First-principles data

According to r²SCAN+rVV10, Pd2BeI [P4/nmm, tetragonal] has a unit cell volume of 149.4 Å³ and a number of atoms in the cell of 8. According to r²SCAN, Y2Nb2C3 [C2/m, monoclinic] has a unit cell volume (14 atoms) of 219.8 Å³. According to r²SCAN+rVV10, PbP [P-3m1, trigonal] has a unit cell volume (Z = 2) of 96.01 Å³. According to r²SCAN, Ca2STe [R-3m, rhombohedral] has a unit cell volume (hexagonal axes) of 331.6 Å³, a number of formula units Z of 3 and a volume per atom of 27.63 Å³. According to GGA-PBEsol, Zr3GeO8 [I-42m, tetragonal] has a unit cell volume (Z = 2) of 259.6 Å³ and a volume per atom of 10.82 Å³. At the HSE level, HfNi2Si2 [I4/mmm, tetragonal] shows a unit cell volume (10 atoms) of 132.7 Å³ and a volume per atom of 13.27 Å³. According to r²SCAN+rVV10, C15H18BrNO4S [P2_1, monoclinic] has a unit cell volume (80 atoms) of 797.6 Å³. At the GGA-PBEsol level, W3MoN4 [P-6m2, hexagonal] shows a unit cell volume of 80.20 Å³ and a number of atoms in the cell of 8. According to r²SCAN, cubic Na3SbS4 has a unit cell volume of 369.6 Å³ and a number of formula units Z of 2. At the r²SCAN level, Rb2PaTaO6 [Imma, orthorhombic] shows a unit cell volume (40 atoms) of 689.2 Å³ and a volume per atom of 17.23 Å³. According to GGA-PBEsol, ZnCd5S5Se [P2, monoclinic] has a unit cell volume of 290.5 Å³ and a number of atoms in the cell of 12. According to r²SCAN, MgNi3O4 [Pm-3n, cubic] has a unit cell volume (16 atoms) of 147.3 Å³. At the r²SCAN level, MnCu7Zn4 [P-1] shows a unit cell volume (12 atoms) of 148.8 Å³. According to r²SCAN, KBe2PH2 [Cmcm, orthorhombic] has a unit cell volume (24 atoms) of 359.8 Å³. At the r²SCAN level, Ac2Pd5Au [P4/mmm, tetragonal] shows a unit cell volume of 161.4 Å³ and a number of atoms in the cell of 8. According to GGA-PBEsol, CuPt-ordered InGaSb2 has a unit cell volume (hexagonal axes) of 379.2 Å³, a number of formula units Z of 3 and a volume per atom of 31.60 Å³. At the r²SCAN+rVV10 level, BiSc3Te6 [P2/m] shows a unit cell volume of 2505 Å³, a number of atoms in the cell of 80 and a volume per atom of 31.31 Å³. According to GGA-PBEsol, wurtzite CdTe [P63mc] has a unit cell volume (Z = 2) of 135.5 Å³ and a volume per atom of 33.87 Å³. At the r²SCAN level, Li2SnO3 [Fddd, orthorhombic] shows a unit cell volume (96 atoms) of 955.2 Å³ and a volume per atom of 9.950 Å³. At the PET-OMat-S (machine-learned potential) level, SrGaB2O6 [R-3, rhombohedral] shows a unit cell volume (hexagonal axes) of 352.4 Å³ and a number of atoms in the cell of 30. At the TM level, Cu3InSb2 [I4/mmm, tetragonal] shows a unit cell volume of 224.7 Å³ and a number of formula units Z of 2. At the vdW-DF-C09 level, Ga2Al2Te3S3 [Cm, monoclinic] shows a unit cell volume (20 atoms) of 482.3 Å³. At the r²SCAN+rVV10 level, Mg2CoSe3 [P4/nmm, tetragonal] shows a unit cell volume of 239.8 Å³ and a number of atoms in the cell of 12. At the PET-MAD-S 1.6 (machine-learned potential) level, TaNbN2 [Imm2, orthorhombic] shows a unit cell volume of 86.56 Å³ and a number of atoms in the cell of 8. At the PET-MAD-S 1.6 (machine-learned potential) level, Ag6ZnIn [P4/mmm, tetragonal] shows a unit cell volume of 140.2 Å³, a number of atoms in the cell of 8 and a volume per atom of 17.53 Å³. At the r²SCAN level, ZrGa2 [Cmmm, orthorhombic] shows a unit cell volume of 212.5 Å³ and a number of atoms in the cell of 12. According to AM05, CsCaBr2I [Pmma] has a unit cell volume (10 atoms) of 392.3 Å³. At the rVV10 level, Fe2Ni9Sn [P4/mmm, tetragonal] shows a unit cell volume of 143.4 Å³ and a number of atoms in the cell of 12. At the PET-OMAD-S (machine-learned potential) level, L12 NaPb3 shows a unit cell volume of 114.3 Å³ and a number of formula units Z of 1. According to LDA, RbK5P2 [P3m1, trigonal] has a unit cell volume of 261.3 Å³ and a number of atoms in the cell of 8. At the rVV10 level, C7F9N [Fdd2, orthorhombic] shows a unit cell volume of 1680 Å³ and a number of atoms in the cell of 136. According to MACE-MPA-0 (machine-learned potential), Mg4AuCu2Ga [R-3m, rhombohedral] has a unit cell volume (hexagonal axes) of 407.6 Å³, a number of atoms in the cell of 24 and a volume per atom of 16.99 Å³.